At the r2SCAN level, BiInTa2O8 (P-1) (at 300 K) shows a lattice heat conductivity of 2.2 W/m-K, an isotopically pure lattice thermal conductivity of 2.2 W/m-K, a lattice thermal conductivity including grain-boundary scattering (100 nm grains) of 1.9 W/m-K, a thermal diffusivity due to phonons of 0.88 mm²/s, a heat capacity at constant volume (Cv) of 2.54 MJ/(m³ K) and a heat-capacity-weighted anharmonic linewidth (% of frequency) of 3.5.

At the r2SCAN level, Ca2Sn3O8 (C2/m) (at 600 K) shows a phononic part of the thermal conductivity for heat flow along the crystallographic a axis of 3.9 W/m-K, a κph ∥ b of 5.5 W/m-K and a c-axis lattice thermal conductivity of 6.0 W/m-K.

At the r²SCAN+rVV10 level, SnSe₂ (#122) (for T = 600 K) shows a lattice heat conductivity of 0.65 W/m-K, an isotopically pure lattice thermal conductivity of 0.65 W/m-K, a lattice thermal conductivity including grain-boundary scattering (100 nm grains) of 0.58 W/m-K, a thermal diffusivity due to phonons of 0.49 mm²/s, a heat capacity at constant volume (Cv) of 1.34 MJ/(m³ K) and a heat-capacity-weighted anharmonic linewidth (% of frequency) of 4.5.

At the r2SCAN level, Ca₃Cu₂Zn₂P₄ (#164) (for T = 600 K) shows a lattice heat conductivity of 2.8 W/m-K, an isotopically pure lattice thermal conductivity of 2.9 W/m-K, a lattice thermal conductivity including grain-boundary scattering (100 nm grains) of 2.3 W/m-K, a thermal diffusivity due to phonons of 1.3 mm²/s, a heat capacity at constant volume (Cv) of 2.18 MJ/(m³ K) and a heat-capacity-weighted anharmonic linewidth (% of frequency) of 4.1.

At the r²SCAN+rVV10 level, SrCa2Sb2 (P-3m1) (at 300 K) shows a lattice heat conductivity of 3.1 W/m-K, an isotopically pure lattice thermal conductivity of 3.1 W/m-K, a lattice thermal conductivity including grain-boundary scattering (100 nm grains) of 2.1 W/m-K, a thermal diffusivity due to phonons of 2.8 mm²/s, a heat capacity at constant volume (Cv) of 1.11 MJ/(m³ K) and a heat-capacity-weighted anharmonic linewidth (% of frequency) of 1.5.

According to r²SCAN+U, BaSrFe4O8 (P-31m) (at 300 K) has a lattice heat conductivity of 1.4 W/m-K, an isotopically pure lattice thermal conductivity of 1.4 W/m-K, a lattice thermal conductivity including grain-boundary scattering (100 nm grains) of 1.3 W/m-K, a thermal diffusivity due to phonons of 0.64 mm²/s, a heat capacity at constant volume (Cv) of 2.20 MJ/(m³ K) and a heat-capacity-weighted anharmonic linewidth (% of frequency) of 5.5.

At the r2SCAN level, YSc₂AlS₆ (#146) (for T = 300 K) shows a lattice heat conductivity of 3.4 W/m-K, an isotopically pure lattice thermal conductivity of 3.4 W/m-K, a lattice thermal conductivity including grain-boundary scattering (100 nm grains) of 2.2 W/m-K, a thermal diffusivity due to phonons of 1.9 mm²/s, a heat capacity at constant volume (Cv) of 1.76 MJ/(m³ K) and a heat-capacity-weighted anharmonic linewidth (% of frequency) of 2.3.

According to r2SCAN, NaNbO₂ (#194) (for T = 300 K) has a lattice heat conductivity of 31 W/m-K, an isotopically pure lattice thermal conductivity of 31 W/m-K, a lattice thermal conductivity including grain-boundary scattering (100 nm grains) of 19 W/m-K, a thermal diffusivity due to phonons of 10 mm²/s, a heat capacity at constant volume (Cv) of 2.92 MJ/(m³ K) and a heat-capacity-weighted anharmonic linewidth (% of frequency) of 0.89.

According to r2SCAN, LaSi₃N₅ (#19) (for T = 600 K) has a lattice heat conductivity of 4.3 W/m-K, an isotopically pure lattice thermal conductivity of 4.3 W/m-K, a lattice thermal conductivity including grain-boundary scattering (100 nm grains) of 3.1 W/m-K, a thermal diffusivity due to phonons of 1.5 mm²/s, a heat capacity at constant volume (Cv) of 2.96 MJ/(m³ K) and a heat-capacity-weighted anharmonic linewidth (% of frequency) of 1.8.

At the r2SCAN level, monazite-type LaVO₄ (for T = 600 K) shows a phononic part of the thermal conductivity for heat flow along the crystallographic a axis of 1.6 W/m-K, a κph ∥ b of 1.4 W/m-K and a c-axis lattice thermal conductivity of 1.5 W/m-K.

According to r2SCAN, Mn₂FeGe₅ (#118) (for T = 300 K) (remark: metallic, and in good metals electrons carry most of the heat; the lattice part leaves out scattering by electrons, so may be too high) has a lattice heat conductivity of 2.0 W/m-K, an isotopically pure lattice thermal conductivity of 2.0 W/m-K, a lattice thermal conductivity including grain-boundary scattering (100 nm grains) of 1.6 W/m-K, a thermal diffusivity due to phonons of 0.74 mm²/s, a heat capacity at constant volume (Cv) of 2.67 MJ/(m³ K) and a heat-capacity-weighted anharmonic linewidth (% of frequency) of 2.2.

At the r2SCAN level, layered perovskite Rb₂MgF₄ (for T = 300 K) shows a lattice heat conductivity of 3.4 W/m-K, an isotopically pure lattice thermal conductivity of 3.4 W/m-K, a lattice thermal conductivity including grain-boundary scattering (100 nm grains) of 2.5 W/m-K, a thermal diffusivity due to phonons of 1.5 mm²/s, a heat capacity at constant volume (Cv) of 2.29 MJ/(m³ K) and a heat-capacity-weighted anharmonic linewidth (% of frequency) of 3.4.

According to r2SCAN, Ti3GaC2 (P63/mmc) (at 600 K) (remark: metallic, and in good metals electrons carry most of the heat; by r2SCAN, their part is 38 W/(m K) at 300 K; the lattice part leaves out scattering by electrons, so may be too high) has a phononic part of the thermal conductivity for heat flow along the crystallographic a axis of 9.5 W/m-K, a κph ∥ b of 9.5 W/m-K and a c-axis lattice thermal conductivity of 5.0 W/m-K.

According to r²SCAN+U, YCoO3 (Pnma) (at 300 K) has a phononic part of the thermal conductivity for heat flow along the crystallographic a axis of 11 W/m-K, a κph ∥ b of 11 W/m-K and a c-axis lattice thermal conductivity of 11 W/m-K.

According to r2SCAN, rhombohedral NdOF (#166) (for T = 300 K) has a lattice heat conductivity of 8.0 W/m-K, an isotopically pure lattice thermal conductivity of 8.1 W/m-K, a lattice thermal conductivity including grain-boundary scattering (100 nm grains) of 5.2 W/m-K, a thermal diffusivity due to phonons of 3.4 mm²/s, a heat capacity at constant volume (Cv) of 2.36 MJ/(m³ K) and a heat-capacity-weighted anharmonic linewidth (% of frequency) of 2.1.

At the r²SCAN+rVV10 level, Y₂Te₂S (#72) (for T = 300 K) shows a lattice heat conductivity of 1.8 W/m-K, an isotopically pure lattice thermal conductivity of 1.8 W/m-K, a lattice thermal conductivity including grain-boundary scattering (100 nm grains) of 1.5 W/m-K, a thermal diffusivity due to phonons of 1.4 mm²/s, a heat capacity at constant volume (Cv) of 1.35 MJ/(m³ K) and a heat-capacity-weighted anharmonic linewidth (% of frequency) of 3.0.

At the r²SCAN+rVV10 level, Sr5SnTe6 (C2/m) (at 300 K) shows a lattice heat conductivity of 3.2 W/m-K, an isotopically pure lattice thermal conductivity of 3.2 W/m-K, a lattice thermal conductivity including grain-boundary scattering (100 nm grains) of 2.4 W/m-K, a thermal diffusivity due to phonons of 2.8 mm²/s, a heat capacity at constant volume (Cv) of 1.12 MJ/(m³ K) and a heat-capacity-weighted anharmonic linewidth (% of frequency) of 1.9.

At the r2SCAN level, Al₄SnS₇ (#31) (for T = 600 K) shows a phononic part of the thermal conductivity for heat flow along the crystallographic a axis of 1.5 W/m-K, a κph ∥ b of 1.7 W/m-K and a c-axis lattice thermal conductivity of 2.3 W/m-K.

At the r²SCAN+rVV10 level, CsErCdTe₃ (#63) (for T = 300 K) shows a phononic part of the thermal conductivity for heat flow along the crystallographic a axis of 1.6 W/m-K, a κph ∥ b of 0.47 W/m-K and a c-axis lattice thermal conductivity of 1.2 W/m-K.

At the r²SCAN+rVV10 level, Cs₆CaS₄ (#186) (for T = 300 K) shows a phononic part of the thermal conductivity for heat flow along the crystallographic a axis of 0.48 W/m-K, a κph ∥ b of 0.48 W/m-K and a c-axis lattice thermal conductivity of 0.45 W/m-K.

At the r²SCAN+rVV10 level, ScPSe₂S₂ (#2) (for T = 600 K) shows a phononic part of the thermal conductivity for heat flow along the crystallographic a axis of 1.7 W/m-K, a κph ∥ b of 1.3 W/m-K and a c-axis lattice thermal conductivity of 0.46 W/m-K.

At the r2SCAN level, TbTaO₄ (#15) (for T = 600 K) shows a lattice heat conductivity of 3.0 W/m-K, an isotopically pure lattice thermal conductivity of 3.0 W/m-K, a lattice thermal conductivity including grain-boundary scattering (100 nm grains) of 2.6 W/m-K, a thermal diffusivity due to phonons of 0.99 mm²/s, a heat capacity at constant volume (Cv) of 3.09 MJ/(m³ K) and a heat-capacity-weighted anharmonic linewidth (% of frequency) of 4.8.

According to r²SCAN+U, orthorhombic DyCrO₃ (for T = 300 K) has a lattice heat conductivity of 9.5 W/m-K, an isotopically pure lattice thermal conductivity of 9.5 W/m-K, a lattice thermal conductivity including grain-boundary scattering (100 nm grains) of 5.1 W/m-K, a thermal diffusivity due to phonons of 3.3 mm²/s, a heat capacity at constant volume (Cv) of 2.89 MJ/(m³ K) and a heat-capacity-weighted anharmonic linewidth (% of frequency) of 1.4.

At the r2SCAN level, PbAlO(BO3) (Pnma) (at 300 K) shows a lattice heat conductivity of 5.1 W/m-K, an isotopically pure lattice thermal conductivity of 5.1 W/m-K, a lattice thermal conductivity including grain-boundary scattering (100 nm grains) of 3.6 W/m-K, a thermal diffusivity due to phonons of 2.2 mm²/s, a heat capacity at constant volume (Cv) of 2.32 MJ/(m³ K) and a heat-capacity-weighted anharmonic linewidth (% of frequency) of 1.7.